Computed values

r²SCAN+rVV10 predicts that Sn3Te4 in P21/c has a mean distance d_avg of the 3 nearest atoms from the Te site of 3.063 Å.